Simulation summary

| crystal | space group | method | computed Eg [eV] |
|---|---|---|---|
| tetragonal Fr2AgF6 | I4/mmm, No. 139 | DFT-HSE06 | 2.00 |
| rhombohedral MnHfCl6 | R-3, No. 148 | DFT-HSE06 | 4.51 |
| monoclinic ferric metaphosphate | Cc, No. 9 | DFT-HSE06 | 4.27 |
| tetragonal RbBaAs | P4/nmm, No. 129 | DFT-HSE06 | 1.29 |
| rhombohedral PaV3O6 | R3, No. 146 | DFT-HSE06 | 1.87 |
| tetragonal VWMoPd | I4mm, No. 107 | SOGGA | 0.00 |
| cubic LuMg2La | Fm-3m, No. 225 | HSE12 | 0.00 |
| orthorhombic CdSiN2 | Pna21, No. 33 | DFT-HSE06 | 2.81 |